First-principles data

Task: estimate the r2SCAN result for triclinic Nb2CuO6 (space group No. 2) (600 K).
Answer: force from third-order IFCs as % of that from second-order IFCs at classical thermal displacements 21, percentage contribution of four-phonon processes to the scattering of heat-carrying phonons 13 and coherences' conductivity κ_C as a percentage of total lattice thermal conductivity 14

Q: What does r2SCAN give for orthorhombic TlF3 (space group No. 62) (300 K)?
A: The force from third-order IFCs as % of that from second-order IFCs at classical thermal displacements is 19, the percentage contribution of four-phonon processes to the scattering of heat-carrying phonons is 11 and the coherences' conductivity κ_C as a percentage of total lattice thermal conductivity is 20.

Task: estimate the r2SCAN result for rhombohedral Cs3B12H12Cl (space group No. 166) (300 K).
Answer: force from third-order IFCs as % of that from second-order IFCs at classical thermal displacements 16

Task: estimate the r2SCAN result for Sr2SiO4 (space group Fddd) (at 600 K).
Answer: force from third-order IFCs as % of that from second-order IFCs at classical thermal displacements 21, percentage contribution of four-phonon processes to the scattering of heat-carrying phonons 13 and coherences' conductivity κ_C as a percentage of total lattice thermal conductivity 18

Q: What does r²SCAN+rVV10 give for SrIn2S4 (space group Cccm) (at 300 K)?
A: The force from third-order IFCs as % of that from second-order IFCs at classical thermal displacements is 18, the percentage contribution of four-phonon processes to the scattering of heat-carrying phonons is 7 and the coherences' conductivity κ_C as a percentage of total lattice thermal conductivity is 5.

Q: What does r2SCAN give for tetragonal RuZnTeO6 (space group No. 102) (300 K)?
A: The force from third-order IFCs as % of that from second-order IFCs at classical thermal displacements is 13, the percentage contribution of four-phonon processes to the scattering of heat-carrying phonons is 4 and the coherences' conductivity κ_C as a percentage of total lattice thermal conductivity is 2.

Task: estimate the r2SCAN result for monoclinic Cr5NiS8 (space group No. 10) (300 K).
Answer: force from third-order IFCs as % of that from second-order IFCs at classical thermal displacements 16, percentage contribution of four-phonon processes to the scattering of heat-carrying phonons 5 and coherences' conductivity κ_C as a percentage of total lattice thermal conductivity 4

Q: What does r2SCAN give for PbFCl-type YSF (300 K)?
A: The force from third-order IFCs as % of that from second-order IFCs at classical thermal displacements is 14, the percentage contribution of four-phonon processes to the scattering of heat-carrying phonons is 6 and the coherences' conductivity κ_C as a percentage of total lattice thermal conductivity is 5.

Task: estimate the r2SCAN result for tetragonal RuZnSbO6 (space group No. 102) (300 K).
Answer: force from third-order IFCs as % of that from second-order IFCs at classical thermal displacements 14, percentage contribution of four-phonon processes to the scattering of heat-carrying phonons 6 and coherences' conductivity κ_C as a percentage of total lattice thermal conductivity 3

Task: estimate the r²SCAN+rVV10 result for rhombohedral ordered ZnTe0.25Se0.75 (space group No. 160) (300 K).
Answer: force from third-order IFCs as % of that from second-order IFCs at classical thermal displacements 22, percentage contribution of four-phonon processes to the scattering of heat-carrying phonons 18 and coherences' conductivity κ_C as a percentage of total lattice thermal conductivity 2

Task: estimate the r²SCAN+rVV10 result for Ba3SbBO3 (space group P63/mmc) (at 300 K).
Answer: force from third-order IFCs as % of that from second-order IFCs at classical thermal displacements 16, percentage contribution of four-phonon processes to the scattering of heat-carrying phonons 9 and coherences' conductivity κ_C as a percentage of total lattice thermal conductivity 6

Q: What does r²SCAN+rVV10 give for CoPt3O8 (space group R-3m) (at 300 K)?
A: The force from third-order IFCs as % of that from second-order IFCs at classical thermal displacements is 11, the percentage contribution of four-phonon processes to the scattering of heat-carrying phonons is 4 and the coherences' conductivity κ_C as a percentage of total lattice thermal conductivity is 0.00.